Computed values

r2SCAN+rVV10 run on Cs2BiSb in No. 14 finished: total magnetic moment = 0.00 μB/formula unit
r²SCAN run on EuZr(BO3)2 in No. 148 finished: total magnetic moment = 7.0 μB/formula unit
r²SCAN run on NiLi2Mn2O6 in R3 (remark: another spin order may be lower) finished: total magnetic moment = 2.00 μB/formula unit
r2SCAN+rVV10 run on BaNb2Te4 in Pmm2 finished: total magnetic moment = 0.00 μB/formula unit
r²SCAN run on Tc3RuO in No. 164 finished: total magnetic moment = 0.00 μB/formula unit
rev-vdW-DF2 run on ZrTe3 in No. 11 finished: total magnetic moment = 0.00 μB/formula unit
GAM run on FeMg5Cd in No. 40 (remark: not the ground state) finished: total magnetic moment = 2.25 μB/formula unit
TM run on B2 CoFe finished: total magnetic moment = 4.56 μB/formula unit
r2SCAN+rVV10 run on AgHg2AlTe4 in I-42m finished: total magnetic moment = 0.00 μB/formula unit
r²SCAN run on ZnBr2O4 in No. 122 finished: total magnetic moment = 0.00 μB/formula unit
r2SCAN+D3 run on L12 FePt3 in No. 221 (remark: in its own antiferromagnetic order) finished: total magnetic moment = 0.00 μB/formula unit
r²SCAN run on MnSnS2 in P4/nmm finished: total magnetic moment = 0.00 μB/formula unit
HSE run on Tl2MgF4 in No. 139 finished: total magnetic moment = 0.00 μB/formula unit
r²SCAN run on KMnMoO4F in No. 33 finished: total magnetic moment = 0.00 μB/formula unit
r²SCAN run on Tm3SiN in No. 74 (remark: 4f moments left out) finished: total magnetic moment = 0.00 μB/formula unit
r²SCAN run on Cu5FeF8 in No. 166 finished: total magnetic moment = 0.00 μB/formula unit
MS2 run on YCo3B2 in No. 191 (remark: in its own antiferromagnetic order) finished: total magnetic moment = 0.00 μB/formula unit
r²SCAN run on Ti3AlN in No. 63 finished: total magnetic moment = 0.00 μB/formula unit
r²SCAN run on CdSb2O6 in No. 162 finished: total magnetic moment = 0.00 μB/formula unit
r²SCAN run on Ca2NdRuO6 in No. 225 (remark: doubtful: the cell isn't fully relaxed; another spin order may be lower) finished: total magnetic moment = 2.73 μB/formula unit
optB86b-vdW run on Cu2MgSnTe4 in No. 121 finished: total magnetic moment = 0.00 μB/formula unit
r²SCAN run on MoRhB4 in Pmma finished: total magnetic moment = 0.00 μB/formula unit
r2SCAN+rVV10 run on BiRhTe in No. 198 finished: total magnetic moment = 0.00 μB/formula unit
GGA-PBE run on MnSb2F12 in No. 2 finished: total magnetic moment = 0.00 μB/formula unit
SCAN run on VBiO3 in No. 221 (remark: not the ground state) finished: total magnetic moment = 1.79 μB/formula unit
SCAN run on HfTiZr4Ga4 in No. 83 (remark: another spin order may be lower) finished: total magnetic moment = 3.57 μB/formula unit
r²SCAN run on Ba3RhCrO6 in No. 167 finished: total magnetic moment = 0.00 μB/formula unit
GGA-PBE run on CdTe in No. 63 finished: total magnetic moment = 0.00 μB/formula unit
r2SCAN+rVV10 run on Ti5Sn3 in No. 193 finished: total magnetic moment = 0.00 μB/formula unit
r²SCAN run on garnet-type Pr3Sc2Ga3O12 (remark: 4f moments left out) finished: total magnetic moment = 0.00 μB/formula unit
r²SCAN run on Na6SnSb in P3m1 (remark: the magnetic order is undecided) finished: total magnetic moment = 0.19 μB/formula unit
r2SCAN+rVV10 run on Ba2NbAs3 in No. 62 finished: total magnetic moment = 0.00 μB/formula unit